Calculated properties

We ran DFT-r2SCAN on PbBi2Nb2O9 in Cmc21 and found that its highest lattice vibrational frequency is 883 cm-1, its first moment of the normalized phonon density of states is 303 cm-1, its first-moment Debye temperature is 582 K, its largest gap in the phonon spectrum is 0 cm-1, its zero-point energy correction is 56.4 meV/atom and its constant-volume specific heat capacity at 298 K is 0.297 J g⁻¹ K⁻¹. We ran DFT-r2SCAN on Bi1 C1 Zr6 in R-3, #148 and found that its 6p orbital population per Bi atom (occupied states) is 3.6 and its DOS-weighted average of E − EF over occupied Bi 6p states is -3.61 eV. When Fe1 La1 O4 in P-1, #2 is calculated with r²SCAN+U shifted to the HSE06 gap, the direct absorption onset at α = 1 μm⁻¹ is 3.72 eV, the calculated energy difference ΔE (absorption onset minus band gap) is 0.28 eV, the direct absorption onset at α = 10 μm⁻¹ is 3.92 eV, the direct optical absorption coefficient α at λ = 589 nm is 0.00 per μm and the ideal PCE at 0.5 μm absorber thickness (direct transitions only) is 0.5 %. We ran DFT-r2SCAN on Ag2 Zn1 Zr1 in F-43m, #216 and found that its real part of the dielectric function at 633 nm is 1.4 and its dielectric loss factor ε″ at 633 nm wavelength is 13. We ran DFT-r2SCAN on Cr5 W1 in Cmmm, #65 and found that its magnetic moment is 0.02 μB per atom. When Co2NiCu3Sn6 in R-3 is calculated with MACE-MPA-0 (machine-learned potential), the volume is 18.1 Å³ per atom. When Ru1 Ta1 V1 in I4mm, #107 is calculated with DFT-r2SCAN, the partial DOS of Ta 5d states at EF per eV and Ta atom is 0.45, the partial DOS of V 3d states at EF per eV and V atom is 0.99 and the partial DOS of Ru 4d states at EF per eV and Ru atom is 0.32. When GeSn2Zn3O6 in P4mm (at 2 GPa) is calculated with rev-vdW-DF2, the me* is 0.71 m_0. When Bi1 Pd4 Se1 in Imma, #74 is calculated with DFT-r2SCAN, the bandwidth of hyperbolic dispersion is 0.00 eV and the average interband dielectric loss factor ε″ over the 800–2500 nm band is 40. When Ga1 Si5 Sr4 Zn2 in P-6m2, #187 is calculated with DFT-r2SCAN, the elastic stiffness constant C11 is 117 GPa, the elastic stiffness constant C12 is 46.2 GPa, the elastic stiffness constant C13 is 19.0 GPa, the elastic stiffness constant C33 is 100 GPa and the elastic stiffness constant C44 is 37.1 GPa. When TiP2O7 in Pa-3 is calculated with DFT-r2SCAN, the volume is 13.5 Å³ per atom. When SrIrAs in P213 is calculated with DFT-r2SCAN, the interband part of Im ε(ω) at a photon energy of 0.5 eV is 20, the interband part of Im ε(ω) at a photon energy of 0.75 eV is 21, the interband part of Im ε(ω) at a photon energy of 1 eV is 26, the interband part of Im ε(ω) at a photon energy of 1.25 eV is 25, the interband part of Im ε(ω) at a photon energy of 1.5 eV is 15 and the interband part of Im ε(ω) at a photon energy of 2 eV is 15.